According to r²SCAN+SOC, a neutral Al monovacancy (next to 8 Al and 2 Rh) in CaRhAl₁₁ (P1̄, no. 2) (26-atom host supercell, chemical potentials taken from the elemental phases) (remark: doubtful: it includes the strain energy of another functional's geometry) has an energy of formation of 0.42 eV.

At the r²SCAN+rVV10 with HSE06 band edges level, an AlInP₂(100) [zincblende (110)]/AgGaTe₂(101) stack shows a VBM of AlInP₂ relative to AgGaTe₂ of -0.629 eV and a CBM of AlInP₂ relative to AgGaTe₂ of 0.499 eV.

According to r²SCAN+rVV10, C₇H₁₃Cl₃HgN₂ (Cc, no. 9) has a bulk modulus K of 11 GPa.

At the DFT (r2SCAN) level, Sr2LaF7 (P3m1) shows a highest thickness-shear piezoelectric coupling K² of 8.3 %, a max. e31,f (clamped film) of 0.79 C/m2 and a largest energy harvesting figure of merit e31,f²/ε of 6.0 GPa.

At the r²SCAN+rVV10 level, BaSbO₂I (Cmcm, no. 63) shows an average atomic basin volume of barium from Bader analysis of 25.3 Å^3, an average atomic basin volume of antimony from Bader analysis of 20.9 Å^3, an average atomic basin volume of oxygen from Bader analysis of 15.0 Å^3 and an average atomic basin volume of iodine from Bader analysis of 44.5 Å^3.

At the DFT (r2SCAN) level, Ni₉PdSb₂ (P4/mmm, no. 123) shows a per-atom electron population of the occupied Ni(3d) states of 8.9, a nickel 3d band centre (filled states only, Fermi level at zero) of -1.93 eV, a per-atom electron population of the occupied Pd(4d) states of 9.4, a palladium 4d band centre (filled states only, Fermi level at zero) of -3.39 eV, a per-atom electron population of the occupied Sb(5s) states of 1.6 and an antimony 5s band centre (filled states only, Fermi level at zero) of -10.96 eV.

At the DFT (r2SCAN) level, Ti₄GaGeN₂ (P6̄m2, no. 187) shows an imaginary part of the interband dielectric function at 3 eV of 12 and an imaginary part of the interband dielectric function at 5 eV of 9.7.

At the hybrid DFT (HSE06) level, As on Si's site next to vanadium (V, which isn't a vacancy) on Si's site in 4H-SiC (P63mc) shows a pairing energy (As_Si⁺ + V_Si⁺ → (As_Si–V_Si)²⁺, > 0 is attractive) of -0.47 eV, a pairing energy (As_Si⁺ + V_Si⁰ → (As_Si–V_Si)⁺, > 0 is attractive) of 0.03 eV and a pairing energy (As_Si⁺ + V_Si⁻ → (As_Si–V_Si)⁰, > 0 is attractive) of 0.46 eV.